{"formula": "Ca4Zr3PbO12", "sg": "Im-3m", "xc": "r2SCANh", "cell volume per atom [Å^3/atom]": 14.0}
{"formula": "tetragonal cesium oxide (Cs8O)", "sg": "I4/m, No. 87", "xc": "DFT (r2SCAN)", "crystal density [g/cc]": 1.95, "energy relative to competing phases [meV/atom]": 87, "cohesive energy [eV atom⁻¹]": 1.24, "DOS at the Fermi level [per eV per atom]": 0.79}
{"formula": "tetragonal silver zinc gallium sulfide (AgZn2GaS4)", "sg": "I-42m, No. 121", "xc": "DFT (r2SCAN)", "avg. on-site spring constant k of Ag [N/m]": 57, "avg. on-site spring constant k of Zn [N/m]": 101, "avg. on-site spring constant k of Ga [N/m]": 187, "avg. on-site spring constant k of S [N/m]": 154}
{"formula": "delafossite AgScO2", "sg": "R-3m", "case": "interstitial Sc", "xc": "hybrid DFT (HSE06)", "remark": "further charges may be stable", "E(2+/3+) - E_VBM [eV]": 2.14, "E_CBM - E(2+/3+) [eV]": 1.38, "E(+/2+) - E_VBM [eV]": 2.31, "E_CBM - E(+/2+) [eV]": 1.20, "E(0/+) - E_VBM [eV]": 2.80, "E_CBM - E(0/+) [eV]": 0.71}
{"formula": "tetragonal Hf2Ni2Bi intermetallic", "sg": "P4/mbm, No. 127", "xc": "DFT (r2SCAN)", "Hf-5d N(EF) per eV per Hf atom": 0.45, "Ni-3d N(EF) per eV per Ni atom": 0.20, "Bi-6s N(EF) per eV per Bi atom": 0.027, "Bi-6p N(EF) per eV per Bi atom": 0.12}
{"formula": "triclinic C30H24Cl2N8O2", "sg": "P-1, No. 2", "xc": "r2SCAN+rVV10", "effective hole mass along a direction tilted 8° from the c axis [m_0]": 2.4, "hole effective mass mh* at 13° from [010] [m_0]": 8.8, "hole effective mass at 6° from the normal to the bc plane [m_0]": 38}
{"formula": "Zr0.625Cr0.375O2", "sg": "P21/c", "case": "random alloy", "xc": "DFT (r2SCAN)", "crystal density [g/cc]": 5.58}
{"formula": "LaCo3Ga2", "sg": "P6/mmm", "xc": "DFT (r2SCAN)", "absorptive part of the interband relative permittivity at 0.5 eV": 60, "absorptive part of the interband relative permittivity at 0.75 eV": 47, "absorptive part of the interband relative permittivity at 1 eV": 35, "absorptive part of the interband relative permittivity at 1.25 eV": 35, "absorptive part of the interband relative permittivity at 1.5 eV": 29, "absorptive part of the interband relative permittivity at 2 eV": 22}